formula & symmetry & system & theory & remark & result \\
\hline
GaAlP2 & R3m & neutral P vacancy, site 3a at 0 0 0.62, P-rich & r²SCAN & - & E$_{form}$ 4.25 eV \\
CdAlSbTe & Cc & - & r2SCAN+rVV10 & - & density ρ 5.10 g cm⁻³; cohesive energy E$_{c}$ 2.93 eV atom⁻¹ \\
Cu$_{2}$CdSiTe$_{4}$ & #31 & - & r2SCAN+rVV10 & - & average volume per atom 27.6 Å^3/atom \\
C6H4Ag2N8 & Pna21 & Ag vacancy, site 4a at 0.15 0.79 0.39 & r2SCAN+rVV10 with HSE06 band edges & further charges may be stable & number of unpaired electrons (q = 0) 1; number of unpaired electrons (q = -1) 0.00 \\
FeCoGa & #156 & - & PET-OMat-S (machine-learned potential) & - & average volume per atom 11.8 Å^3/atom \\
HfS$_{3}$ & #11 & F atom occupying a S lattice site (F$_{S}$), 2e site (0.74, 0.25, 0.45) & DD-RSH-CAM & further charges may be stable & E(+/0) - E$_{VBM}$ 2.15 eV; E$_{CBM}$ - E(+/0) 0.10 eV \\
Ba$_{3}$TeO$_{6}$ & #14 & - & r²SCAN & - & DOS effective mass m$_{d}$* of the conduction band 0.66 m_0; conduction-band effective DOS at room temperature 1.3e+19 cm^-3; gap to the next-higher conduction band 0.10 eV; hole effective mass 7.3 m_0; hole DOS mass m$_{dh}$ 9.2 m_0; N$_{V}$ (300 K) 7e+20 cm^-3 \\
SrAuScSe$_{3}$ & #12 & - & r²SCAN & - & formation energy relative to the convex hull 119 meV atom⁻¹; cohesive energy E$_{c}$ 4.33 eV atom⁻¹; density ρ 6.42 g cm⁻³; formation energy per atom including spin-orbit coupling -1.521 eV atom⁻¹ \\